orthorhombic Hf2ZnGaGe2 (hafnium zinc gallium germanide) (Immm, no. 71)
functional: r²SCAN
volume of the conventional unit cell: 209.2 Å³
number of atoms in the cell: 12